The (010) surface plane of Ca₄Hf₄O₁₁ (calcium hafnium oxide) (space group Pm) (outermost layer a half-occupied layer of Ca₂O, subsurface 2 O, from the bulk band edges) was studied in DFT-HSE06, where its surface ionization energy equals 3.44 eV.
Within DFT-r2SCAN, rubidium dihydrogen phosphite(010) (space group P2₁/c) (outermost layer H (out of H₂O), subsurface Rb (out of RbO), a half-occupied layer of P₂O₂, O (out of RbO), 2 H, O, HO (out of H₂O) and O, from the bulk band edges) is found to have a surface ionization energy of 6.44 eV.
Within DFT-r2SCAN, the (103) surface of Ag3Ga2AlSe6 (space group I-4) (ending in 3 Se over GaAl2, from the bulk band edges) is found to have a surface ionization energy of 5.83 eV.
Within DFT-HSE06, the (101̄0) surface plane of CaIr₂P₂ (calcium iridium phosphide) (space group P3₂21) (outermost layer a half-occupied layer of P, subsurface P and Ir, from the bulk band edges) is found to have a surface ionization energy of 5.11 eV.
Ag5 O4 P1 Te1(001) (space group P4/nmm) (outermost layer Te, subsurface 4 Ag, from the bulk band edges) was studied in DFT-r2SCAN, where its surface ionization energy equals 5.14 eV.
tetragonal spinel copper chromite(110) (outermost layer Cu, subsurface 2 O, from the bulk band edges) was studied in DFT-HSE06, where its surface ionization energy equals 6.48 eV.
Ba1 Mn1 O6 Sr1 W1(111) (space group F4̄3m) (outermost layer a half-occupied layer of Mn, subsurface SrO₃, from the bulk band edges) was studied in DFT-HSE06, where its surface ionization energy equals 4.12 eV.
Within DFT-HSE06, the (001) surface of GdScO3 (space group Pnma) (ending in 2 O over O, from the bulk band edges) is found to have a surface ionization energy of 6.65 eV.
The (001) surface plane of SrSnO₂ (strontium tin oxide) (space group Pmmn) was studied in r²SCAN+rVV10, where its surface ionization energy equals 5.28 eV.
Within DFT (LDA), the (110) surface plane of Ca₂BiF (calcium bismuth fluoride) (space group P2₁/c) (film 10.6 angstroms in thickness) is found to have a surface ionization energy of 4.13 eV.
Within DFT-r2SCAN, rutile germania(100) is found to have a surface ionization energy of 8.71 eV.
Within DFT-HSE06, ordered Rb₀.₅Na₃.₅CoO₃(110) (space group C2/m) (outermost layer a half-occupied layer of Rb, subsurface Na, from the bulk band edges) is found to have a surface ionization energy of 2.94 eV.
The (110) surface plane of sphene (calcium titanium silicate) (space group C2/c) (outermost layer O, subsurface CaSiO, from the bulk band edges) was studied in DFT-HSE06, where its surface ionization energy equals 8.84 eV.
Within DFT-r2SCAN, the (001) surface plane of Nd₃TaO₇ (neodymium tantalum oxide) (space group C222₁) (outermost layer Nd₂O₃, subsurface O, from the bulk band edges) (remark: 4f levels left out) is found to have a surface ionization energy of 4.43 eV.
Within DFT-HSE06, the (0001) surface of Ba3Bi2Te2S4 (space group R-3m) (ending in Te over Bi, from the bulk band edges) is found to have a surface ionization energy of 5.69 eV.
trirutile LiNbWO₆(110) (outermost layer O, subsurface 2 O, from the bulk band edges) was studied in DFT-r2SCAN, where its surface ionization energy equals 7.70 eV.